Crystal  Space group  Case  Functional  Calculated band-gap energy [eV]
Pd2GeSb  Pmc2_1, No. 26  in the Rh2GeSb lattice  hybrid DFT (HSE06)  0.00